Simulation summary

| Crystal | Symmetry | Method | Cell volume per atom [Å^3/atom] |
|---|---|---|---|
| LaPtGaN | P4/nmm | HSE03 | 18 |